First-principles data

* cubic rubidium lead trichloride, conduction-band electrons: r²SCAN + SOC (PF/τ)_max (900 K, abs(S) ≥ 100 μV/K) 9.5 ×10¹⁰ W/(m K² s)